r²SCAN gives La4RhGe (P21/m) a cohesive energy of 4.80 eV/atom and a density of 6.58 g/cm³.